crystal  space group  method  result
SmN  Fm-3m  PBEsol  volume of the conventional unit cell (Z = 4) 121.9 Å³
K2V2Br5F  Pmn21  r2SCAN  unit cell volume (Z = 2) 560.8 Å³; volume per atom 28.04 Å³